Calculations on the Ti vacancy in rhombohedral Ti₃W(PO₄)₆ (R3) (site 3a at 0 0 0.22, in the growth that favours it most) with r2SCAN with HSE06 band edges (remark: further charges may be stable) yield a formation energy with Fermi level in mid gap of 9.26 eV. With SG4, we obtain for tetragonal Hg₂SiS₄ (I4̄2m) a formation energy of -0.36 eV/atom. Calculations on an O interstitial in monoclinic AlTaO₄ (C2/m) with r2SCAN with HSE06 band edges (remark: further charges may be stable) yield a transition level above valence band (+2/+1) of 0.17 eV, a transition level below conduction band (+2/+1) of 5.57 eV, a transition level above valence band (+1/0) of 1.80 eV, a transition level below conduction band (+1/0) of 3.95 eV, a transition level above valence band (0/-2) of 2.95 eV and a transition level below conduction band (0/-2) of 2.79 eV. With r²SCAN, we obtain for monoclinic Li₅PuO₆ (C2/m) an energy above hull of 0.0 meV/atom, a cohesive energy of 4.71 eV/atom, a density of 5.53 g/cm³ and a formation energy with spin-orbit coupling of -2.415 eV/atom. Calculations on tetragonal BaYF₅ (P4/mmm) with HSE06 yield a calculated band gap of 8.76 eV. With HSE06 with spin–orbit coupling, we obtain for chalcopyrite AgInSe₂ a undoped Seebeck coefficient with scattering by density of states (600 K) of -756 μV/K and a undoped Seebeck coefficient with scattering by density of states (900 K) of -499 μV/K. Calculations on Hg2Zn5Se7 (I-4m2) with HSE12s+SOC yield an electron effective mass of 0.11 m_e. Calculations on holes in Rb2KInF6 (P21/c) with r2SCAN with spin–orbit coupling (remark: The holes are so heavy that they may hop rather than move in bands, which the calculation assumes) yield a Seebeck coefficient at 300 K (doping 1e+18 per cm³) of 827 μV/K, a Seebeck coefficient at 300 K (doping 1e+19 per cm³) of 628 μV/K, a Seebeck coefficient at 300 K (doping 1e+20 per cm³) of 430 μV/K and a Seebeck coefficient at 300 K (doping 1e+21 per cm³) of 231 μV/K. With r2SCAN+rVV10, we obtain for palladium ditelluride (0001) [P3̄m1] on top of Ti₅Se₄(100) [I4/m], coincidence cell 3 a work of separation of 0.642 J/m², a shortest distance across of 2.71 Å and a contact potential of 1.40 eV. With SevenNet-0 (machine-learned potential), we obtain for trigonal RhCo₂Ni (P3m1) a bulk modulus of 220 GPa. Calculations on a triclinic Ca₄HfTi₃Si₄O₂₀(110) slab (P1̄) with r²SCAN yield a surface ionization energy of 6.74 eV. With r2SCAN shifted to the HSE06 gap, we obtain for tetragonal Rb₃AmF₈ (I4/mmm) a calculated onset above band gap of 0.68 eV, an onset of direct absorption at 10 per μm of 3.42 eV, a direct absorption at 589 nm of 0.00 per μm and an efficiency of an ideal solar cell 0.5 μm thick by direct absorption of 2.9 %. With r²SCAN, we obtain for Cu5P (C2/m) a mean Bader charge (Cu) of 0.11 e and a mean Bader charge (P) of -0.56 e. With r²SCAN, we obtain for tetragonal Cu₂Ge (P4/nmm) an absorption of a small sphere in water (400 to 700 nm) of 19 μm²/μm³ and an absorption of a small sphere in water (700 to 1350 nm) of 2.1 μm²/μm³. Calculations on W₀.₇₄Pt₀.₀₈P₀.₁₈ glass with r²SCAN (remark: a learned potential made the glass; this method failed its lab check) yield a total thermal conductivity (600 K) of 9.64 W/(m K). With HSE06 with spin–orbit coupling, we obtain for electrons in tetragonal Ga₃AlP₄ (I4̄2m) a Seebeck coefficient at 600 K (doping 1e+18 per cm³) of -604 μV/K, a Seebeck coefficient at 600 K (doping 1e+19 per cm³) of -406 μV/K, a Seebeck coefficient at 600 K (doping 1e+20 per cm³) of -216 μV/K and a Seebeck coefficient at 600 K (doping 1e+21 per cm³) of -79 μV/K.